Computed values

monoclinic Ba1 O3 S1 in P2₁/m, at the lattice parameters of BaSeO₃; r2SCAN; mean distance to the nearest neighbour 1.796 Å; mean distance from the S site to its 3 nearest neighbours 1.540 Å